Calculated properties

Crystal	Space group	Theory	Absorption cross section per unit volume of a small sphere in water from 400 to 700 nm [μm²/μm³]	Absorption cross section per unit volume of a small sphere in water from 700 to 1350 nm [μm²/μm³]
Ti-Rh-Ir compound TiRhIr6	Fm-3m, #225	DFT (r2SCAN)	7.8	2.5
barium aluminum silicide (BaAl2Si2)	Cmcm, #63	DFT (r2SCAN)	8.2	2.0
MoPt2	Cmcm	DFT (r2SCAN)	6.7	2.7
ZrPdAu	I4mm	DFT (r2SCAN)	10	5.7
VRuRh2	P4/mmm	DFT (r2SCAN)	5.5	2.2
MgZn2Ga3	Cmmm	DFT (r2SCAN)	4.0	1.5
tantalum gallium silicide (Ta5Ga2Si)	I4/mcm, #140	DFT (r2SCAN)	13	4.6
La-Sn-Bi compound La2SnBi5	Cmmm, #65	r2SCAN+rVV10	13	3.5